Computed values

When tetragonal Ba4 N1 Sb2 (space group I4/mmm) is calculated with r²SCAN+rVV10, the Im ε_inter at ħω = 0.5 eV is 7.1, the Im ε_inter at ħω = 0.75 eV is 2.5, the Im ε_inter at ħω = 1 eV is 0.71, the Im ε_inter at ħω = 1.25 eV is 0.48, the Im ε_inter at ħω = 1.5 eV is 0.49 and the Im ε_inter at ħω = 2 eV is 2.6. We ran r²SCAN+rVV10 on tetragonal N1 Pt1 Sb1 Sr2 (space group P4/mmm) and found that its Im ε_inter at ħω = 0.5 eV is 3.9, its Im ε_inter at ħω = 0.75 eV is 4.9, its Im ε_inter at ħω = 1 eV is 4.5, its Im ε_inter at ħω = 1.25 eV is 5.0, its Im ε_inter at ħω = 1.5 eV is 3.9 and its Im ε_inter at ħω = 2 eV is 4.1. We ran DFT (r2SCAN) on monoclinic Cu3 Pt7 (space group C2/m) and found that its Im ε_inter at ħω = 3 eV is 11 and its Im ε_inter at ħω = 5 eV is 4.6. We ran DFT (r2SCAN) on Ni5Zn4 (space group I4/mmm) and found that its Im ε_inter at ħω = 3 eV is 10 and its Im ε_inter at ħω = 5 eV is 7.6. We ran DFT (r2SCAN) on RhIrPt6 (space group P4/mmm) and found that its Im ε_inter at ħω = 0.5 eV is 118, its Im ε_inter at ħω = 0.75 eV is 66, its Im ε_inter at ħω = 1 eV is 50, its Im ε_inter at ħω = 1.25 eV is 40, its Im ε_inter at ħω = 1.5 eV is 34 and its Im ε_inter at ħω = 2 eV is 22. When tetragonal La5 Zn1 (space group P4/mmm) is calculated with DFT (r2SCAN), the Im ε_inter at ħω = 3 eV is 9.1 and the Im ε_inter at ħω = 5 eV is 3.2. When tetragonal Au1 Zr1 (space group P4/nmm) is calculated with DFT (r2SCAN), the Im ε_inter at ħω = 0.5 eV is 5.3, the Im ε_inter at ħω = 0.75 eV is 13, the Im ε_inter at ħω = 1 eV is 26, the Im ε_inter at ħω = 1.25 eV is 28, the Im ε_inter at ħω = 1.5 eV is 24 and the Im ε_inter at ħω = 2 eV is 23. We ran DFT (r2SCAN) on orthorhombic Bi1 S4 Y6 (space group Cmcm) and found that its Im ε_inter at ħω = 0.5 eV is 66, its Im ε_inter at ħω = 0.75 eV is 48, its Im ε_inter at ħω = 1 eV is 34, its Im ε_inter at ħω = 1.25 eV is 24, its Im ε_inter at ħω = 1.5 eV is 16 and its Im ε_inter at ħω = 2 eV is 8.2. When rhombohedral Al3 Mn1 Pd4 (space group R-3m) is calculated with DFT (r2SCAN), the Im ε_inter at ħω = 3 eV is 6.4 and the Im ε_inter at ħω = 5 eV is 7.2. When La5In4Ga (space group P4/mmm) is calculated with DFT (r2SCAN), the Im ε_inter at ħω = 3 eV is 9.3 and the Im ε_inter at ħω = 5 eV is 5.6. When VGaAl (space group Cmmm) is calculated with DFT (r2SCAN), the Im ε_inter at ħω = 3 eV is 22 and the Im ε_inter at ħω = 5 eV is 17. When tetragonal Al1 Au4 Sn3 Sr2 (space group P-4m2) is calculated with DFT (r2SCAN), the Im ε_inter at ħω = 0.5 eV is 37, the Im ε_inter at ħω = 0.75 eV is 32, the Im ε_inter at ħω = 1 eV is 22, the Im ε_inter at ħω = 1.25 eV is 17, the Im ε_inter at ħω = 1.5 eV is 16 and the Im ε_inter at ħω = 2 eV is 18. When Sr3LaFe4O12 (space group Im-3m) is calculated with r²SCAN+U, the Im ε_inter at ħω = 3 eV is 6.5 and the Im ε_inter at ħω = 5 eV is 1.1. When rhombohedral Ca2 Pt3 Si1 (space group R-3m) is calculated with DFT (r2SCAN), the Im ε_inter at ħω = 3 eV is 8.4 and the Im ε_inter at ħω = 5 eV is 5.5. When cubic Mg2 Sc1 Y1 (space group Fm-3m) is calculated with DFT (r2SCAN), the Im ε_inter at ħω = 3 eV is 7.9 and the Im ε_inter at ħω = 5 eV is 7.7. When cubic Cr4 Nb1 Ta1 (space group F-43m) is calculated with DFT (r2SCAN), the Im ε_inter at ħω = 0.5 eV is 54, the Im ε_inter at ħω = 0.75 eV is 31, the Im ε_inter at ħω = 1 eV is 25, the Im ε_inter at ħω = 1.25 eV is 32, the Im ε_inter at ħω = 1.5 eV is 36 and the Im ε_inter at ħω = 2 eV is 48. We ran DFT (r2SCAN) on tetragonal Al1 Ba1 Pt2 Zn1 (space group I-4m2) and found that its Im ε_inter at ħω = 3 eV is 10 and its Im ε_inter at ħω = 5 eV is 4.7. We ran DFT (r2SCAN) on tetragonal Au1 Hf2 Mn1 (space group P4/mmm) and found that its Im ε_inter at ħω = 0.5 eV is 91, its Im ε_inter at ħω = 0.75 eV is 65, its Im ε_inter at ħω = 1 eV is 41, its Im ε_inter at ħω = 1.25 eV is 29, its Im ε_inter at ħω = 1.5 eV is 22 and its Im ε_inter at ħω = 2 eV is 12. We ran DFT (r2SCAN) on LuMo6S8 (space group R-3) and found that its Im ε_inter at ħω = 3 eV is 14 and its Im ε_inter at ħω = 5 eV is 13. When WFeIr2 (space group Pmmm) is calculated with DFT (r2SCAN), the Im ε_inter at ħω = 3 eV is 24 and the Im ε_inter at ħω = 5 eV is 11. We ran DFT (r2SCAN) on cubic Ga1 Gd3 O1 (space group Pm-3m) and found that its Im ε_inter at ħω = 0.5 eV is 37, its Im ε_inter at ħω = 0.75 eV is 31, its Im ε_inter at ħω = 1 eV is 25, its Im ε_inter at ħω = 1.25 eV is 25, its Im ε_inter at ħω = 1.5 eV is 30 and its Im ε_inter at ħω = 2 eV is 22. We ran DFT (r2SCAN) on monoclinic Ag1 Cu3 (space group C2/m) and found that its Im ε_inter at ħω = 3 eV is 6.3 and its Im ε_inter at ħω = 5 eV is 5.2. When Zr2As (space group Pnma) is calculated with DFT (r2SCAN), the Im ε_inter at ħω = 3 eV is 13 and the Im ε_inter at ħω = 5 eV is 9.7. When orthorhombic Cu2 Pd1 Zr1 (space group Cmcm) is calculated with DFT (r2SCAN), the Im ε_inter at ħω = 0.5 eV is 36, the Im ε_inter at ħω = 0.75 eV is 22, the Im ε_inter at ħω = 1 eV is 23, the Im ε_inter at ħω = 1.25 eV is 24, the Im ε_inter at ħω = 1.5 eV is 26 and the Im ε_inter at ħω = 2 eV is 25. When Ti2PdC (space group Cmcm) is calculated with DFT (r2SCAN), the Im ε_inter at ħω = 0.5 eV is 78, the Im ε_inter at ħω = 0.75 eV is 42, the Im ε_inter at ħω = 1 eV is 26, the Im ε_inter at ħω = 1.25 eV is 23, the Im ε_inter at ħω = 1.5 eV is 24 and the Im ε_inter at ħω = 2 eV is 21. We ran DFT (r2SCAN) on tetragonal Cu3 Mg4 Pd1 (space group P4/mmm) and found that its Im ε_inter at ħω = 0.5 eV is 49, its Im ε_inter at ħω = 0.75 eV is 40, its Im ε_inter at ħω = 1 eV is 12, its Im ε_inter at ħω = 1.25 eV is 6.8, its Im ε_inter at ħω = 1.5 eV is 7.1 and its Im ε_inter at ħω = 2 eV is 11. When monoclinic Ag5 Br4 Cl2 (space group C2/m) is calculated with r²SCAN+rVV10, the Im ε_inter at ħω = 0.5 eV is 9.8, the Im ε_inter at ħω = 0.75 eV is 2.9, the Im ε_inter at ħω = 1 eV is 2.4, the Im ε_inter at ħω = 1.25 eV is 1.6, the Im ε_inter at ħω = 1.5 eV is 0.68 and the Im ε_inter at ħω = 2 eV is 0.27. We ran DFT (r2SCAN) on orthorhombic Co6 Ge6 Zr1 (space group Immm) and found that its Im ε_inter at ħω = 0.5 eV is 45, its Im ε_inter at ħω = 0.75 eV is 30, its Im ε_inter at ħω = 1 eV is 28, its Im ε_inter at ħω = 1.25 eV is 29, its Im ε_inter at ħω = 1.5 eV is 22 and its Im ε_inter at ħω = 2 eV is 15. When monoclinic vanadium diselenide (space group C2/m) is calculated with r²SCAN+rVV10, the Im ε_inter at ħω = 3 eV is 7.9 and the Im ε_inter at ħω = 5 eV is 7.5.